crystal	space group	theory	remark	result
orthorhombic Li2BaSi	Pmmn	HSE06 + SOC	-	n_i(300 K) 5.5e+19 per cm³; n_i(600 K) 8.5e+19 per cm³; n_i(900 K) 1.2e+20 per cm³
rhombohedral Rb4LaAc3S8	R-3m	HSE06	-	calculated E_gap with SO coupling 3.56 eV
orthorhombic Si2N2O(110) on an orthorhombic ZrO2(100) substrate	-	r²SCAN+rVV10 with HSE06 band edges	-	valence band offset E_v(Si2N2O) − E_v(ZrO2) 1.38 eV; conduction band offset E_c(Si2N2O) − E_c(ZrO2) 2.53 eV
HgAlGaSe2Te2	C2	HSE06	-	formation enthalpy -0.58 eV per atom
Ca11Fe2N10	Cm	r²SCAN	-	energy above the convex hull 38 meV atom⁻¹; atomization energy per atom 4.38 eV per atom; mass density 2.87 g/cm³
amorphous (La2O3)0.066(Nb2O5)0.035(B2O3)0.194(SiO2)0.081(MgO)0.624	-	r²SCAN+rVV10	a learned potential made the glass	ρ 3.56 g/cm³
IrPtZn4Si2	P-6m2	r²SCAN	metallic, and in good metals electrons carry most of the heat	Pugh's ductility index (B/G) 2.58; longitudinal wave speed c_L 4.94 km s⁻¹; v_t 2.50 km s⁻¹; Debye sound velocity v_D 2.80 km s⁻¹; Debye temperature 339 K; minimum phonon thermal conductivity 0.92 W m-1 K-1
orthorhombic InSnF3	Cmc2_1	r²SCAN+rVV10	-	energy per unit area required to peel a layer from the bulk 15.5 meV/Å²; exfoliation energy E_exf 36 meV atom⁻¹; exfoliation energy from a more stable stacking 21.9 meV/Å²